Calculated properties

| Compound | Symmetry | System | Method | Remark | Formation energy from the elements [eV atom⁻¹] |
|---|---|---|---|---|---|
| Nb3Co2PdSi3 | P3m1 | - | PBEsol | - | -0.33 |
| C14H8Br2S2 | C2/c | - | r²SCAN+rVV10 | - | 0.06 |
| Zn3AsAt3 | Pm | - | r²SCAN+rVV10 | - | -0.38 |
| NaNiSi2O6 | C2/c | - | r²SCAN | - | -2.34 |
| CsLi2TeCl | I4mm | - | r²SCAN+rVV10 | - | -1.59 |
| ordered Sn0.5Si0.5HfO4 | Immm | - | PBEsol | - | -2.87 |
| Ag2CuIn | P3m1 | - | SCAN | - | 0.12 |
| Sr7Ca2 | P-62m | - | r²SCAN | - | 0.02 |
| SrAgGa2Sn | Imm2 | - | LDA | - | -0.42 |
| Sc0.35In0.65NbO4 | P2/c | random alloy | r²SCAN | - | -2.81 |
| CrRh8 | I4/mmm | - | r²SCAN | - | -0.03 |
| TaMoRu3Co3 | P4mm | - | SevenNet-0 (machine-learned potential) | - | -0.10 |
| NdAlGe | I41md | - | revPBE | - | -0.66 |
| K2PtP2 | Cmcm | - | r²SCAN+rVV10 | - | -0.63 |
| NaAc(SO4)2 | P-1 | - | r²SCAN | - | -2.29 |
| MgNi6As4 | P-6m2 | - | AM05 | doubtful: it includes the strain energy of another functional's geometry | -0.29 |
| TiSn2S3Se3 | P3m1 | - | vdW-DF-cx | doubtful: it includes the strain energy of another functional's geometry | -0.71 |
| In3Te2 | R-3m | - | r²SCAN+rVV10 | - | -0.34 |
| Sr2Pd4Ge3P | P-4m2 | - | r²SCAN | - | -0.74 |
| K3NaCr2O8 | C2/c | - | r²SCAN | - | -2.14 |
| Al5Si18C20PN4 | Pm | - | HSEsol | - | -0.49 |
| SrCu2Al2 | I4/mmm | - | r²SCAN | - | -0.24 |
| Ti4GaSi | I422 | - | MACE-MPA-0 (machine-learned potential) | - | -0.47 |
| Fe2CoPd | P-6m2 | - | LDA | doubtful: it includes the strain energy of another functional's geometry | 0.15 |